H1 Sc2 in P-3m1 by DFT-PBE → magnetic moment per formula unit 0.46 μB